First-principles data

Formula  Space group  Theory  Remark  Alloy formation enthalpy from the Fm3̄m parent compounds PbS and PbTe [meV per atom]
Pb2TeS  P4/mmm  WC  doubtful: it includes the strain energy of another functional's geometry  91.23
ordered PbTe₀.₇₅S₀.₂₅  Pm3̄m, No. 221  HSEsol  doubtful: it includes the strain energy of another functional's geometry  64.68